Computed values

monoclinic RbIrF8 (C2, monoclinic) | DFT-r2SCAN | unit cell volume (Z = 2): 313.4 Å³
tetragonal NaLiHgTe2 (I-4m2, tetragonal) | DFT-HSE06 | unit cell volume (Z = 2): 292.6 Å³ | volume per atom: 29.26 Å³
KRb2InCl6 (R-3) | DFT-r2SCAN | cell volume V (hexagonal axes): 952.2 Å³ | number of atoms in the cell: 30 | volume per atom: 31.74 Å³
monoclinic Ca2N2F (C2/c, monoclinic) | PET-MAD-S 1.6 (machine-learned potential) | volume of the conventional unit cell (20 atoms): 294.9 Å³
spessartine (Mn3Al2Si3O12) | r²SCAN+U | volume of the unit cell (Z = 8): 1570 Å³
rhombohedral Sr3CaIr2Rh6 (R3m, rhombohedral) | DFT-r2SCAN | volume of the conventional unit cell (hexagonal axes, 36 atoms): 674.5 Å³
monoclinic Au4Sn2Sb (P2_1/m, monoclinic) | DFT-r2SCAN | unit cell volume (Z = 2): 306.7 Å³
palmierite-type Ba3Nb2O8 | r²SCAN0 | unit cell volume (hexagonal axes): 672.0 Å³ | number of formula units Z: 3 | volume per atom: 17.23 Å³
monoclinic Sc2Ir3Si5 (C2/c, monoclinic) | DFT-r2SCAN | volume of the conventional unit cell (40 atoms): 625.2 Å³
In3AsSb2 (P3m1) | PET-MAD-S 1.6 (machine-learned potential) | conventional cell volume: 196.2 Å³ | number of formula units Z: 1
orthorhombic InAl2As3 (Imm2, orthorhombic) | GFN1-xTB (tight binding) | conventional cell volume (12 atoms): 273.8 Å³
orthorhombic Gd2Fe3Ni7 (Cmmm, orthorhombic) | DFT-r2SCAN | volume of the conventional unit cell (Z = 2): 335.3 Å³
tetragonal Ba2Ag (I4/mmm, tetragonal) | PET-OMAD-S (machine-learned potential) | unit cell volume: 244.9 Å³ | number of formula units Z: 2
3R-NbSe2 | r²SCAN+D3(BJ) | cell volume V (hexagonal axes): 198.4 Å³ | number of atoms in the cell: 9
cubic perovskite BaIrO3 | AM05 | cell volume: 64.20 Å³ | number of formula units Z: 1 | volume per atom: 12.84 Å³
cubic Ca12Ag6Al (Im-3, cubic) | DFT-r2SCAN | unit cell volume: 1156 Å³ | number of atoms in the cell: 38